First-principles data

formula	symmetry	theory	exfoliation energy per unit area [meV/Å²]	E_exfol/atom [meV atom⁻¹]	exfoliation energy relative to a lower-energy bulk stacking [meV/Å²]	Fermi-level DOS of the isolated layer [per eV per atom]	single-layer work function Φ [eV]
La4As3	R-3m	r2SCAN+rVV10	74.4	173	76.7	1.10	3.52